Computed values

Calculations on triclinic K3GeO3(NH2) (P-1) with DFT-r2SCAN yield a G-modulus of 16.9 GPa, a Young's modulus of 43.6 GPa, a Poisson's ratio of 0.29, a mass density of 2.86 g/cm3, a bulk modulus −V(∂P/∂V) of 33.0 GPa and an A_U of 0.77.

With r2SCAN+rVV10, we obtain for Ge2Se3 (R-3m) a G-modulus of 13 GPa and a Young's modulus of 34 GPa. Experiment gives Ge2Se3 (amorphous) a shear modulus of 8.86 GPa (glass, listed for glass transition range).

With r2SCAN+U, we obtain for W17O47 (P2/m) a G-modulus of 87 GPa.

Calculations on MnIr2Al3 (P4/mmm) with DFT-r2SCAN yield a G-modulus of 109 GPa, a Young's modulus of 269 GPa, a Poisson's ratio of 0.23, a mass density of 10.6 g/cm3, a bulk modulus −V(∂P/∂V) of 164 GPa and an A_U of 0.83.

Calculations on orthorhombic RuO2F (Pnna) with DFT-r2SCAN yield a G-modulus of 26.5 GPa, a Young's modulus of 68.1 GPa, a Poisson's ratio of 0.29, a mass density of 4.74 g/cm3, a bulk modulus −V(∂P/∂V) of 39.5 GPa and an A_U of 2.6.

With DFT-r2SCAN, we obtain for ZrAl3-type Pd3In (I4/mmm) a G-modulus of 53.6 GPa, a Young's modulus of 145 GPa, a Poisson's ratio of 0.35, a mass density of 11.3 g/cm3, a bulk modulus −V(∂P/∂V) of 162 GPa and an A_U of 1.1.

Calculations on monoclinic La4Pd2N (C2/m) with DFT-r2SCAN yield a G-modulus of 22.1 GPa, a Young's modulus of 59.4 GPa, a Poisson's ratio of 0.34, a mass density of 7.35 g/cm3, a bulk modulus −V(∂P/∂V) of 62.1 GPa and an A_U of 0.26.

With r2SCAN+rVV10, we obtain for ErAsTe (Pnma) a G-modulus of 51 GPa and a Young's modulus of 125 GPa.

With DFT-r2SCAN, we obtain for tetragonal RhPtCu6 (P4/mmm) a G-modulus of 52.0 GPa, a Young's modulus of 143 GPa, a Poisson's ratio of 0.37, a mass density of 11.4 g/cm3, a bulk modulus −V(∂P/∂V) of 189 GPa and an A_U of 2.6.

With r2SCAN+rVV10, we obtain for rhombohedral GaGeSb (R-3m) a G-modulus of 35.7 GPa, a Young's modulus of 89.0 GPa, a Poisson's ratio of 0.25, a mass density of 5.50 g/cm3, a bulk modulus −V(∂P/∂V) of 58.5 GPa and an A_U of 0.21.

With DFT-r2SCAN, we obtain for monoclinic MnRhS4 (P2_1/c) a G-modulus of 126 GPa, a Young's modulus of 300 GPa, a Poisson's ratio of 0.19, a mass density of 5.57 g/cm3, a bulk modulus −V(∂P/∂V) of 162 GPa and an A_U of 0.32.

Calculations on monoclinic Sr2Fe2P2N (C2/m) with DFT-r2SCAN yield a G-modulus of 45.9 GPa, a Young's modulus of 113 GPa, a Poisson's ratio of 0.23, a mass density of 4.67 g/cm3, a bulk modulus −V(∂P/∂V) of 68.3 GPa and an A_U of 0.47.

With r2SCAN+rVV10, we obtain for trigonal Ca3Te2Se (P-3m1) a G-modulus of 30.1 GPa, a Young's modulus of 73.8 GPa, a Poisson's ratio of 0.23, a mass density of 4.22 g/cm3, a bulk modulus −V(∂P/∂V) of 45.1 GPa and an A_U of 0.47.

Calculations on rhombohedral V7O12 (R3c) with r2SCAN+U yield a G-modulus of 69 GPa and a Young's modulus of 182 GPa.

With DFT-r2SCAN, we obtain for rhombohedral Ru3Se8 (R-3) a G-modulus of 64.6 GPa, a Young's modulus of 155 GPa, a Poisson's ratio of 0.20, a mass density of 7.13 g/cm3, a bulk modulus −V(∂P/∂V) of 86.7 GPa and an A_U of 0.59.

With DFT-r2SCAN, we obtain for monoclinic LaScFe2Ge2C (Cm) a G-modulus of 49.9 GPa, a Young's modulus of 128 GPa, a Poisson's ratio of 0.28, a mass density of 6.35 g/cm3, a bulk modulus −V(∂P/∂V) of 94.8 GPa and an A_U of 1.0.

Calculations on hexagonal Ta3CoB5 (P-62c) with DFT-r2SCAN yield a G-modulus of 212 GPa and a Young's modulus of 517 GPa.

With DFT-r2SCAN, we obtain for tetragonal EuPtAs (I4_1md) a G-modulus of 36.1 GPa, a Young's modulus of 96.4 GPa, a Poisson's ratio of 0.33, a mass density of 10.5 g/cm3, a bulk modulus −V(∂P/∂V) of 94.2 GPa and an A_U of 0.14.

Calculations on trigonal MnCo3Ge2 (P-3m1) with DFT-r2SCAN yield a G-modulus of 66 GPa.

With DFT-r2SCAN, we obtain for CaSi3 (I4/mmm) a G-modulus of 48.8 GPa, a Young's modulus of 115 GPa, a Poisson's ratio of 0.18, a mass density of 2.78 g/cm3, a bulk modulus −V(∂P/∂V) of 60.7 GPa and an A_U of 0.12.

Calculations on cubic Cs2B6H6 (Fm-3m) with DFT-r2SCAN yield a G-modulus of 5.1 GPa, a Young's modulus of 13.7 GPa, a Poisson's ratio of 0.33, a mass density of 2.55 g/cm3, a bulk modulus −V(∂P/∂V) of 13.8 GPa and an A_U of 0.00.

Calculations on monoclinic KV3O7 (C2/m) with r2SCAN+U yield a G-modulus of 41 GPa and a Young's modulus of 103 GPa.

Calculations on tetragonal BaAuZn2Ge (I4mm) with DFT-r2SCAN yield a G-modulus of 30.7 GPa, a Young's modulus of 79.4 GPa, a Poisson's ratio of 0.29, a mass density of 8.10 g/cm3, a bulk modulus −V(∂P/∂V) of 64.1 GPa and an A_U of 0.62.

With DFT-r2SCAN, we obtain for tetragonal Y4Sn2C (I4/mmm) a G-modulus of 47.2 GPa, a Young's modulus of 116 GPa, a Poisson's ratio of 0.23, a mass density of 5.49 g/cm3, a bulk modulus −V(∂P/∂V) of 72.1 GPa and an A_U of 0.52.